First-principles data

Q: What does r²SCAN give for CaMg2Ga2N4 (space group Cm)?
A: The ⟨d⟩ from the Ga site to its 4 NNs is 1.968 angstrom.